Calculated properties

Calculations on TiNb2N3 (C2/c) with GGA-PBE yield a conventional cell volume of 249.9 Å³ and a number of formula units Z of 4. With HSE, we obtain for ordered CdS<sub>0.2</sub>Se<sub>0.8</sub> (I-4, tetragonal) a conventional cell volume of 565.0 Å³ and a number of atoms in the cell of 20. With SevenNet-0+D3(BJ) (machine-learned potential), we obtain for BeCdSiO<sub>4</sub> (I-4, tetragonal) a conventional cell volume (Z = 2) of 159.4 Å³. Calculations on ordered CaIn<sub>0.5</sub>Ga<sub>0.5</sub>N (P4mm, tetragonal) with GGA-PBEsol yield a conventional cell volume of 100.3 Å³ and a number of atoms in the cell of 6. Calculations on LuF<sub>3</sub> (P-3m1, trigonal) with PBE+D3 yield a conventional cell volume of 56.70 Å³, a number of atoms in the cell of 4 and a volume per atom of 14.18 Å³. With GGA-PBEsol, we obtain for ordered Cd<sub>0.5</sub>Zn<sub>0.5</sub>Te (R-3m, rhombohedral) a conventional cell volume (hexagonal axes) of 297.6 Å³ and a number of atoms in the cell of 12. Calculations on AgI (R3m) with r2SCAN+D4 yield a conventional cell volume (hexagonal axes) of 387.6 Å³, a number of atoms in the cell of 12 and a volume per atom of 32.30 Å³. Calculations on La<sub>4</sub>BiSe<sub>2</sub>S (Imma, orthorhombic) with r2SCAN+rVV10 yield a conventional cell volume (Z = 4) of 943.7 Å³. Calculations on ScTiCo<sub>4</sub> (F-43m, cubic) with MS1 yield a conventional cell volume of 297.3 Å³ and a number of atoms in the cell of 24. With GGA-PBEsol, we obtain for Rh<sub>3</sub>Ni<sub>2</sub>Pt<sub>2</sub> (Cmcm, orthorhombic) a conventional cell volume (Z = 4) of 369.0 Å³. Calculations on Cu2TlTe2 (I4/mmm) with GGA-PBE yield a conventional cell volume of 253.9 Å³, a number of atoms in the cell of 10 and a volume per atom of 25.39 Å³. Calculations on ThNi<sub>2</sub>Sn<sub>2</sub> (P4/nmm, tetragonal) with r2SCAN+rVV10 yield a conventional cell volume of 194.5 Å³ and a number of atoms in the cell of 10.